Computed values

Task: estimate the DFT-PBEsol result for Zn4CdSSe4 in I-4m2, #119.
Answer: unit-cell volume 454.8 Å³, number of formula units Z 2 and volume per atom 22.74 Å³